First-principles data

Q: What does r2SCAN meta-GGA give for monoclinic Bi$_{3}$O$_{4}$Cl (C2/c)?
A: The high-frequency dielectric constant ε$_{∞}$ is 4.97, the ionic dielectric constant is 19.1, the index of refraction is 2.23, the optical anisotropy Δn is 0.056, the sub-bandgap reflectance is 0.145 and the electronic polarisability is 20.8 Å³ per formula unit.

Q: What does OFR2 give for cubic Zn$_{3}$N$_{2}$ (Ia-3)?
A: The net magnetization is 0.00 μ_B/atom.

Task: estimate the r2SCAN+rVV10 result for monoclinic Sr$_{3}$Ce$_{2}$HfAs$_{6}$ (C2/m).
Answer: electron effective mass m* 28.00 mₑ

Q: What does r2SCAN+rVV10 give for monoclinic Sc$_{5}$SiTe$_{5}$ (C2/m)?
A: The volume per atom is 26.1 Å³/atom.

Task: estimate the r2SCAN meta-GGA result for orthorhombic La$_{3}$Ni$_{9}$Si$_{2}$ (Immm).
Answer: Si 3p electron count per atom (filled states) 3.1 and DOS-weighted average of E − E$_{F}$ over occupied Si 3p states -4.04 eV

Q: What does r2SCAN meta-GGA give for tetragonal Mn$_{2}$AlGe(312) (I4/mmm)?
A: The work function Φ is 4.30 eV.

Q: What does r2SCAN+rVV10 give for amorphous Ge38As7Se55 (remark: a learned potential made the glass; its conductivities tend to be high)?
A: The minimum thermal conductivity at 300 K (Cahill-Pohl model) is 0.32 W m-1 K-1, the high-temperature minimum thermal conductivity (Cahill model) is 0.32 W m-1 K-1, the longitudinal sound velocity v$_{l}$ is 2.57 km s⁻¹ and the v$_{T}$ is 1.39 km s⁻¹.

Task: estimate the r2SCAN meta-GGA result for monoclinic La$_{4}$RuGe (C2/c).
Answer: orbital-resolved DOS at E$_{F}$ for La 5d (eV⁻¹ per La atom) 0.71, orbital-resolved DOS at E$_{F}$ for La 4f (eV⁻¹ per La atom) 0.068, orbital-resolved DOS at E$_{F}$ for Ru 4d (eV⁻¹ per Ru atom) 0.31, orbital-resolved DOS at E$_{F}$ for Ge 4s (eV⁻¹ per Ge atom) 0.030 and orbital-resolved DOS at E$_{F}$ for Ge 4p (eV⁻¹ per Ge atom) 0.20

Q: What does r2SCAN+rVV10 with HSE06 band edges give for PtF$_{4}$(010) (Fdd2) on CaHCl(001) (P4/nmm)?
A: The valence band offset of PtF$_{4}$ with respect to CaHCl is -1.31 eV and the conduction band offset of PtF$_{4}$ with respect to CaHCl is -2.93 eV.

Task: estimate the r2SCAN+rVV10 result for YbRe2O8 (P-3m1).
Answer: layer exfoliation energy 26.4 meV Å⁻², energy per atom required to isolate a layer from the bulk 81 meV/atom and monolayer ionization energy 5.03 eV

Task: estimate the r2SCAN meta-GGA result for monoclinic Sr$_{2}$Pd$_{6}$AuGe (C2/m).
Answer: average Sr Bader charge 1.45 e, average Pd Bader charge -0.44 e, average Au Bader charge -0.58 e and average Ge Bader charge 0.34 e

Q: What does r2SCAN+U give for trigonal RbPuSnCl$_{6}$ (P312)?
A: The distance to the convex hull is 39 meV/atom and the mass density is 3.40 g cm⁻³.

Task: estimate the DFT (PBEsol) result for tetragonal Hf$_{5}$Te$_{4}$ (I4/m).
Answer: ω$_{p}$ (E ∥ a) 2.5 eV and ω$_{p}$ (E ∥ c) 3.1 eV

Q: What does r2SCAN meta-GGA give for orthorhombic Ni$_{4}$AuZn$_{3}$ (Pmma)?
A: The minimum nickel–zinc bond distance d$_{min}$ is 2.46 Å and the minimum nickel–gold bond distance d$_{min}$ is 2.58 Å.

Task: estimate the MACE-MPA-0 (machine-learned potential) result for tetragonal ScB$_{4}$N$_{5}$ (I-4m2).
Answer: lowest q = 0 optical phonon frequency ν$_{opt}$ (minus sign if imaginary) 91.74 cm⁻¹

Task: estimate the HSE06 hybrid DFT result for tetragonal LiNbIrAl (P-42m) ((100) in-plane biaxial strain of +1.6%, no out-of-plane cell relaxation).
Answer: energy difference ΔE with respect to the unstrained lattice 8.918 meV/atom and mean in-plane stress (negative in compression) 5.909 GPa